First-principles data

r2SCAN with HSE06 band edges gives Pm incorporated on the Sr sublattice (Pm_Sr) in hexagonal SrAl2O4 in P63, hexagonal (site 2b at 1/3 2/3 0.48) (remark: further charges may be stable) a unpaired electrons outside 4f shells (charge +1) of 0.00 and a unpaired electrons outside 4f shells (charge 0) of 1.

r2SCAN+rVV10 with HSE06 band edges gives Gd incorporated on the Pd sublattice (Gd_Pd) in PdGeSeS2 in C2/m, monoclinic a unpaired electrons outside 4f shells (charge +1) of 0.00, a unpaired electrons outside 4f shells (charge 0) of 1 and a unpaired electrons outside 4f shells (charge -1) of 0.00.

r2SCAN with HSE06 band edges gives interstitial Dy in monoclinic Dy2O3 in C2/m (remark: further charges may be stable) a unpaired electrons outside 4f shells (charge +3) of 0.00, a unpaired electrons outside 4f shells (charge +2) of 1, a unpaired electrons outside 4f shells (charge +1) of 2 and a unpaired electrons outside 4f shells (charge 0) of 1.